Simulation summary

hexagonal As1 Pd1 Y1 [P6₃mc] by DFT-r2SCAN => Re(ε) at 633 nm 10, imaginary dielectric function ε2(633 nm) 29
tetragonal Ca1 Pd1 Ru1 Si2 [I-4m2] by DFT-r2SCAN => Re(ε) at 633 nm -3.3, imaginary dielectric function ε2(633 nm) 17
orthorhombic C2 P1 Zr4 [Cmcm] by DFT-r2SCAN => Re(ε) at 633 nm 2.7, imaginary dielectric function ε2(633 nm) 13
orthorhombic Au4 Pd3 Zn2 [Immm] by DFT-r2SCAN => Re(ε) at 633 nm -9.2, imaginary dielectric function ε2(633 nm) 14
rhombohedral Al7 Au2 Sr3 [R-3m] by DFT-r2SCAN => Re(ε) at 633 nm -7.9, imaginary dielectric function ε2(633 nm) 19
orthorhombic B2 Hf1 Ni5 [Immm] by DFT-r2SCAN => Re(ε) at 633 nm -7.8, imaginary dielectric function ε2(633 nm) 25
trigonal Cu4 In2 Ti3 [P-3m1] by DFT-r2SCAN => Re(ε) at 633 nm 3.9, imaginary dielectric function ε2(633 nm) 20
monoclinic Be1 C1 Si1 Th2 [P2₁/m] by DFT-r2SCAN => Re(ε) at 633 nm 1.9, imaginary dielectric function ε2(633 nm) 17
Zr2RhSi [Pmc21] by DFT-r2SCAN => Re(ε) at 633 nm -0.77, imaginary dielectric function ε2(633 nm) 27
tetragonal Ba2 Pd4 Sb3 Sr1 [P-4m2] by r²SCAN+rVV10 => Re(ε) at 633 nm 1.6, imaginary dielectric function ε2(633 nm) 9.8
tetragonal Nb1 Ni1 Rh2 [P4/mmm] by DFT-r2SCAN => Re(ε) at 633 nm 12, imaginary dielectric function ε2(633 nm) 50
rhombohedral Mg1 Ru4 Sc3 [R-3m] by DFT-r2SCAN => Re(ε) at 633 nm -5.8, imaginary dielectric function ε2(633 nm) 5.6
tetragonal Pd1 Sc1 Zn1 Zr1 [P4mm] by DFT-r2SCAN => Re(ε) at 633 nm -5.0, imaginary dielectric function ε2(633 nm) 17
LaNiIr [P-6m2] by DFT-r2SCAN => Re(ε) at 633 nm -0.82, imaginary dielectric function ε2(633 nm) 30
tetragonal Ag2 Cu1 La3 [P4/mmm] by DFT-r2SCAN => Re(ε) at 633 nm -3.0, imaginary dielectric function ε2(633 nm) 12
cubic Cu6 Fe1 O8 [Fm-3m] by r²SCAN+U => Re(ε) at 633 nm 6.6, imaginary dielectric function ε2(633 nm) 3.0